Calculated properties

## tetragonal lead titanate (PbTiO3) [P4mm]
DFT (PBEsol) results
heat-capacity-weighted average of the mode Grüneisen parameters at 300 K: 0.042
C_p at 300 K: 101.70 J/(mol K)
298.15 K entropy: 123.55 J/(mol K)
lab value: heat capacity = 104.4 J/(mol K) (298 K), standard entropy = 26.75 cal/(mol K) (distorted CaTiO3 type, 298 K)

## ordered CdTe0.75Se0.25 [P-43m]
DFT (PBEsol) results
heat-capacity-weighted average of the mode Grüneisen parameters at 300 K: 0.514
C_p at 300 K: 48.68 J/(mol K)
298.15 K entropy: 92.90 J/(mol K)